According to r2SCAN+rVV10, Mg3HgTe4 (space group P-43m) has an equilibrium volume at 300 K of 33.88 A^3/atom, a theoretical density at a temperature of 300 K of 4.80 g cm⁻³, a static bulk modulus of 40 GPa and a 0 K bulk modulus of 39 GPa.